Simulation summary

According to Boltzmann equation in the hybrid HSE06, monoclinic tungsten dioxide (temperature: 300) has a mean lattice thermal conductivity in HSE06 at 300 K of 27.9 W/(m K), a lattice thermal conductivity in its worst direction at 300 K by the Boltzmann equation in HSE06 of 24.78 W/(m K), a ratio of the best direction's lattice thermal conductivity to the worst's at 300 K by the Boltzmann equation in HSE06 of 1.20, a mean width of the phonons, as a share of their frequency, at 300 K by the Boltzmann equation in HSE06 of 0.77 % and a share of the lattice thermal conductivity that is tunnelling between modes at 300 K by the Boltzmann equation in HSE06 of 0.72 %.